Calculations on monoclinic PtAsTe4 (space group C2/m) with r²SCAN+rVV10 yield a layer work function of 4.97 eV, a layer thickness between outermost nuclei of 3.25 Å, a layer spacing in the crystal of 5.53 Å and a shortest contact between layers of 3.24 Å.
Calculations on NiVTe4 (space group C2/m) with r²SCAN+rVV10 yield a layer work function of 5.10 eV, a layer thickness between outermost nuclei of 3.24 Å, a layer spacing in the crystal of 5.94 Å and a shortest contact between layers of 3.66 Å.